{"formula": "LaLuTa2S8", "sg": "Cm", "xc": "PBE", "unit cell volume [Å³]": 576.0, "number of formula units Z": 2, "volume per atom [Å³]": 24.00}
{"formula": "Nb3VMo2Al2", "sg": "C2", "xc": "PBEsol", "unit cell volume [Å³]": 250.8, "number of atoms in the cell": 16, "volume per atom [Å³]": 15.67}
{"formula": "ZnYInGeN4", "sg": "C2", "xc": "PBEsol", "unit cell volume [Å³]": 222.0, "number of atoms in the cell": 16}
{"formula": "SnSe2", "sg": "C2/m", "xc": "r²SCAN+rVV10", "unit cell volume (30 atoms) [Å³]": 821.7}
{"formula": "SnSi5C2", "sg": "Cm", "xc": "PET-OMAD-S (machine-learned potential)", "unit cell volume [Å³]": 258.5, "number of formula units Z": 2, "volume per atom [Å³]": 16.16}
{"formula": "RuNiIr", "sg": "I4mm", "xc": "rev-vdW-DF2", "unit cell volume (6 atoms) [Å³]": 77.95}
{"formula": "C3H8ClNO4", "sg": "P21/c", "xc": "r²SCAN+rVV10", "unit cell volume [Å³]": 599.1, "number of formula units Z": 4}
{"formula": "Co6NiTa2Sn2", "sg": "P3m1", "xc": "r²SCAN+rVV10", "unit cell volume [Å³]": 147.8, "number of formula units Z": 1}
{"formula": "Be2Si2P3Sb", "sg": "C2", "xc": "optPBE-vdW", "unit cell volume [Å³]": 301.4, "number of formula units Z": 2}
{"formula": "Sr2CdI6", "sg": "P-31m", "xc": "r²SCAN+D4", "unit cell volume [Å³]": 391.4, "number of formula units Z": 1}
{"formula": "W3Ti", "sg": "Pm-3n", "xc": "MACE-MPA-0 (machine-learned potential)", "unit cell volume [Å³]": 130.2, "number of formula units Z": 2, "volume per atom [Å³]": 16.27}
{"formula": "PtZn3", "sg": "Pm-3n", "xc": "r2SCAN", "unit cell volume [Å³]": 460.2, "number of atoms in the cell": 32}
{"formula": "cadmium(II) telluride", "xc": "r2SCAN", "unit cell volume [Å³]": 282.1, "number of formula units Z": 4}
{"formula": "ordered SiTe0.75Se0.25", "sg": "P2/c", "xc": "r²SCAN+rVV10", "unit cell volume [Å³]": 380.8, "number of atoms in the cell": 16}
{"formula": "breithauptite (nickel monoantimonide)", "xc": "SevenNet-0 (machine-learned potential)", "unit cell volume [Å³]": 70.17, "number of formula units Z": 2, "volume per atom [Å³]": 17.54}
{"formula": "gallium monoselenide", "sg": "P-6m2", "xc": "optB86b-vdW", "unit cell volume [Å³]": 199.2, "number of atoms in the cell": 8}